Computed values

With r2SCAN meta-GGA, we obtain for a dilute Rh solute in TiTaC2 (P4/mmm) (remark: it replaces Ti) a heat of solution at saturation of 2.63 eV and a change of volume of 0.4 Å³ per solute atom.
With r2SCAN meta-GGA, we obtain for a dilute nitrogen-for-phosphorus substitution (N$_\text{P}$) in tetragonal niobium phosphide (NbP) (I4$_1$md) a heat of solution at saturation of 1.82 eV and a change of volume of -10.1 Å³ per solute atom.
Calculations on a dilute Sn solute in Cr5Ge3 (I4/mcm) with r2SCAN meta-GGA (remark: it replaces Ge) yield a heat of solution at saturation of 0.76 eV and a change of volume of 11.2 Å³ per solute atom.
Calculations on a dilute S solute in 1T-TiSe$_2$ (P-3m1) with r2SCAN+rVV10 (remark: it replaces Se) yield a heat of solution at saturation of 0.02 eV and a change of volume of -2.9 Å³ per solute atom.
Calculations on a dilute Sn solute in D023 MnPd3 (I4/mmm) with r2SCAN meta-GGA (remark: it replaces Mn) yield a heat of solution at saturation of 0.06 eV and a change of volume of 4.8 Å³ per solute atom.
Calculations on a dilute Al solute in ZrTiN2 (P4/mmm) with r2SCAN meta-GGA (remark: it replaces Zr) yield a heat of solution at saturation of 1.05 eV and a change of volume of -7.8 Å³ per solute atom.
With r2SCAN meta-GGA, we obtain for a dilute Ga solute in tetragonal yttrium palladium germanide (YPd$_2$Ge$_2$) (I4/mmm) (remark: it replaces Ge) a heat of solution at saturation of 0.24 eV and a change of volume of 0.2 Å³ per solute atom.
With r2SCAN meta-GGA, we obtain for a dilute Cr solute in T1-Mo$_5$Si$_3$ (remark: it replaces Mo) a heat of solution at saturation of 0.11 eV, a change of volume of -3.8 Å³ per solute atom and a solute moment of 1.3 μB.